We ran DFT (r2SCAN) on Zr2Ag2Zn15 (R-3m) and found that its mean Bader basin volume (Zr) is 16.7 Å³, its mean Bader basin volume (Ag) is 18.2 Å³ and its mean Bader basin volume (Zn) is 14.4 Å³.
We ran hybrid DFT (HSE06) on Mg on Cu's site in Cu2CdSiSe2S2 (C2) and found that its transition level above valence band (+1/0) is 1.84 eV and its transition level below conduction band (+1/0) is 0.02 eV.